RPBE predicts that CuAl2 (P-3m1, trigonal) has a unit-cell volume of 44.67 Å³ and a number of atoms in the cell of 3. LDA gives cristobalite-type BAsO4 (I-4) a unit-cell volume (Z = 2) of 131.7 Å³. LDA gives β-Nb2N a unit-cell volume of 116.9 Å³ and a number of formula units Z of 3. r2SCAN gives MgRh2Ga (P4/mmm, tetragonal) a unit-cell volume of 56.20 Å³ and a number of atoms in the cell of 4. PBEsol predicts that PbZnSe2 (R3m, rhombohedral) has a unit-cell volume (hexagonal axes, Z = 3) of 349.0 Å³. SevenNet-l3i5 (machine-learned potential) gives Sc3GaO6 (R3, rhombohedral) a unit-cell volume (hexagonal axes) of 344.1 Å³, a number of atoms in the cell of 30 and a volume per atom of 11.47 Å³. r²SCAN+rVV10 gives GeN2Br2 (C2/m, monoclinic) a unit-cell volume of 262.6 Å³ and a number of formula units Z of 2. MACE-MPA-0 (machine-learned potential) predicts that Sn8GaN4 (I4/m) has a unit-cell volume of 555.8 Å³ and a number of formula units Z of 2. r2SCAN gives CsRbPb2F6 (Amm2, orthorhombic) a unit-cell volume of 437.2 Å³ and a number of atoms in the cell of 20. r2SCAN gives HfMo2O8 (P6_3/m, hexagonal) a unit-cell volume of 1467 Å³, a number of atoms in the cell of 66 and a volume per atom of 22.23 Å³. AM05 predicts that BaZrN2 (R-3m, rhombohedral) has a unit-cell volume (hexagonal axes, Z = 3) of 185.9 Å³. PBE predicts that ScBC (P6_3/mmc, hexagonal) has a unit-cell volume (Z = 2) of 53.76 Å³. r2SCAN predicts that SnGe3 (P-4m2, tetragonal) has a unit-cell volume of 103.1 Å³ and a number of formula units Z of 1. r2SCAN gives MgCuZnCdSe4 (I-4) a unit-cell volume (Z = 2) of 390.7 Å³. r²SCAN+U gives Sr2BiNiO6 (I4/m, tetragonal) a unit-cell volume of 257.8 Å³ and a number of formula units Z of 2. r2SCAN predicts that Ir5Zn2B2As (P4/mbm, tetragonal) has a unit-cell volume (Z = 2) of 256.8 Å³. r2SCAN predicts that Sc2SnC (R-3m, rhombohedral) has a unit-cell volume (hexagonal axes) of 219.3 Å³ and a number of formula units Z of 3. PET-OMat-S+D3(BJ) (machine-learned potential) gives CsBaAs (P4/nmm, tetragonal) a unit-cell volume of 272.8 Å³, a number of atoms in the cell of 6 and a volume per atom of 45.47 Å³. vdW-DF-cx gives NbRhGe (F-43m, cubic) a unit-cell volume of 210.0 Å³, a number of formula units Z of 4 and a volume per atom of 17.50 Å³. r²SCAN+rVV10 predicts that Li2In2GeSe6 (Cc, monoclinic) has a unit-cell volume (Z = 4) of 1134 Å³ and a volume per atom of 25.77 Å³. r²SCAN+rVV10 predicts that CuSn2Bi3 (P4bm, tetragonal) has a unit-cell volume of 654.5 Å³ and a number of atoms in the cell of 24. PBEsol gives SrMg2Lu (P4/mmm, tetragonal) a unit-cell volume (4 atoms) of 118.2 Å³. r²SCAN+rVV10 gives NiSc2RuTe2 (I-42d, tetragonal) a unit-cell volume of 468.2 Å³ and a number of atoms in the cell of 24. PBEsol predicts that Mg3ZnSe4 (P-43m, cubic) has a unit-cell volume of 201.4 Å³ and a number of formula units Z of 1.